Calculated properties

ordered Ti1.5Hf0.5Cu in P4/mmm by PBEsol → atomic volume 15.7 Å³ per atom
LaYNb2O8 in I-4 by LAK (remark: doubtful) → electron band mass 3.74 mₑ